Crystal & Space group & Case & Theory & Remark & Result \\
\hline
orthorhombic CaB$_4$S$_7$ & Pmn2$_1$, No. 31 & F substitutional on S, site multiplicity 4, Wyckoff letter b, coordinates 0.12, 0.33, 0.47 & r2SCAN with HSE06 band edges & - & zero-phonon line energy E$_{ZPL}$ for capture of a hole by the defect with charge 0 2.79 eV; relaxation energy for hole capture in charge state 0 1.13 eV; average phonon energy for hole capture in charge state 0 43 meV; classical hole capture barrier from the configuration coordinate diagram (initial charge 0) 0.62 eV; PL peak position for radiative hole capture by the 0 charge state 1.67 eV; emission FWHM at room temperature for hole capture in charge state 0 0.63 eV \\
beta-Li$_3$PO$_4$ & Pmn2$_1$, No. 31 & S substitutional on O, site multiplicity 4, Wyckoff letter b, coordinates 0.21, 0.69, 0.4 & r2SCAN with HSE06 band edges & - & ZPL (e⁻ capture at q = +1) 6.62 eV; relaxation energy E$_{rel}$ (electron capture, initial charge +1) 1.18 eV; average phonon energy ⟨ħω⟩ for electron trapping at a defect of charge +1 81 meV; lower-bound estimate of the Huang–Rhys parameter S for electron trapping in charge state +1 14.5; classical nonradiative multiphonon (NMP) barrier for electron capture in charge state +1 6.29 eV; emission peak energy for radiative electron capture in charge state +1 5.44 eV \\
2H-SiC & - & missing C atom & r2SCAN with HSE06 band edges & - & zero-phonon line energy E$_{ZPL}$ for capture of a hole by the defect with charge +1 1.66 eV; relaxation energy for hole capture in charge state +1 0.48 eV; average phonon energy for hole capture in charge state +1 67 meV; lower-bound estimate of the Huang–Rhys parameter S for hole trapping in charge state +1 7.1; classical hole capture barrier from the configuration coordinate diagram (initial charge +1) 0.73 eV; PL peak position for radiative hole capture by the +1 charge state 1.18 eV \\
Ca2Zr3O8 & C2/m & Ce on Ca's site & r2SCAN with HSE06 band edges & further charges may be stable & zero-phonon line energy E$_{ZPL}$ for capture of a hole by the defect with charge +1 2.81 eV; relaxation energy for hole capture in charge state +1 0.98 eV; average phonon energy for hole capture in charge state +1 64 meV; lower-bound estimate of the Huang–Rhys parameter S for hole trapping in charge state +1 15.3; classical hole capture barrier from the configuration coordinate diagram (initial charge +1) 0.86 eV; PL peak position for radiative hole capture by the +1 charge state 1.83 eV \\
monoclinic Sr$_2$Ge$_2$Se$_5$ & P2$_1$/c, No. 14 & missing Ge atom, 4e Wyckoff site, (x, y, z) = (0.49, 0.02, 0.69) & r2SCAN+rVV10 with HSE06 band edges & further charges may be stable & zero-phonon line energy E$_{ZPL}$ for capture of a hole by the defect with charge +1 1.17 eV; relaxation energy for hole capture in charge state +1 0.56 eV; average phonon energy for hole capture in charge state +1 14 meV; lower-bound estimate of the Huang–Rhys parameter S for hole trapping in charge state +1 38.7; classical hole capture barrier from the configuration coordinate diagram (initial charge +1) 0.16 eV; PL peak position for radiative hole capture by the +1 charge state 0.61 eV \\
ZnAl2O4 spinel & Fd-3m & Mn on Zn's site & HSE & - & ZPL (e⁻ capture at q = +1) 4.45 eV; relaxation energy E$_{rel}$ (electron capture, initial charge +1) 1.42 eV; average phonon energy ⟨ħω⟩ for electron trapping at a defect of charge +1 87 meV; lower-bound estimate of the Huang–Rhys parameter S for electron trapping in charge state +1 16.3; classical nonradiative multiphonon (NMP) barrier for electron capture in charge state +1 1.61 eV; emission peak energy for radiative electron capture in charge state +1 3.02 eV \\
Gd2S3-type Y$_2$O$_3$ & - & C substitutional on O, on the 4c site with fractional coordinates (0.13, 0.25, 0.78) & r2SCAN with HSE06 band edges & further charges may be stable & zero-phonon line energy E$_{ZPL}$ for capture of a hole by the defect with charge +1 2.22 eV; relaxation energy for hole capture in charge state +1 1.01 eV; average phonon energy for hole capture in charge state +1 64 meV; lower-bound estimate of the Huang–Rhys parameter S for hole trapping in charge state +1 15.6; classical hole capture barrier from the configuration coordinate diagram (initial charge +1) 0.37 eV; PL peak position for radiative hole capture by the +1 charge state 1.22 eV \\
tetragonal AgCd$_2$AlS$_4$ & I-42m, No. 121 & N substitutional on S & r2SCAN with HSE06 band edges & - & ZPL (e⁻ capture at q = 0) 1.57 eV; relaxation energy E$_{rel}$ (electron capture, initial charge 0) 0.21 eV; average phonon energy ⟨ħω⟩ for electron trapping at a defect of charge 0 38 meV; lower-bound estimate of the Huang–Rhys parameter S for electron trapping in charge state 0 5.7; classical nonradiative multiphonon (NMP) barrier for electron capture in charge state 0 2.16 eV; emission peak energy for radiative electron capture in charge state 0 1.36 eV \\
tetragonal Na$_2$Li(NH$_2$)$_3$ & P4$_2$/m, No. 84 & vanadium substitutional on Li & r2SCAN with HSE06 band edges & further charges may be stable & zero-phonon line energy E$_{ZPL}$ for capture of a hole by the defect with charge +1 2.65 eV; relaxation energy for hole capture in charge state +1 1.39 eV; average phonon energy for hole capture in charge state +1 55 meV; lower-bound estimate of the Huang–Rhys parameter S for hole trapping in charge state +1 25.3; classical hole capture barrier from the configuration coordinate diagram (initial charge +1) 0.29 eV; PL peak position for radiative hole capture by the +1 charge state 1.27 eV \\
monoclinic TmMoO$_4$F & C2/m, No. 12 & N substitutional on O, on the 8j site with fractional coordinates 0.21, 0.31, 0.16 & r2SCAN with HSE06 band edges & - & ZPL (e⁻ capture at q = 0) 2.73 eV; relaxation energy E$_{rel}$ (electron capture, initial charge 0) 1.07 eV; average phonon energy ⟨ħω⟩ for electron trapping at a defect of charge 0 71 meV; classical nonradiative multiphonon (NMP) barrier for electron capture in charge state 0 0.64 eV; emission peak energy for radiative electron capture in charge state 0 1.66 eV; emission FWHM at room temperature for electron capture in charge state 0 0.69 eV \\
monoclinic NaY(PO$_4$)F & C2/m, No. 12 & antisite Na on the Y sublattice & r2SCAN with HSE06 band edges & further charges may be stable & ZPL (e⁻ capture at q = -1) 5.08 eV; relaxation energy E$_{rel}$ (electron capture, initial charge -1) 1.70 eV; average phonon energy ⟨ħω⟩ for electron trapping at a defect of charge -1 73 meV; lower-bound estimate of the Huang–Rhys parameter S for electron trapping in charge state -1 23.5; classical nonradiative multiphonon (NMP) barrier for electron capture in charge state -1 1.68 eV; emission peak energy for radiative electron capture in charge state -1 3.38 eV \\
monoclinic BaTi$_2$F$_{10}$ & C2/c, No. 15 & interstitial Ba & r2SCAN with HSE06 band edges & further charges may be stable & zero-phonon line energy E$_{ZPL}$ for capture of a hole by the defect with charge +1 3.93 eV; PL peak position for radiative hole capture by the +1 charge state 2.77 eV; emission FWHM at room temperature for hole capture in charge state +1 0.71 eV \\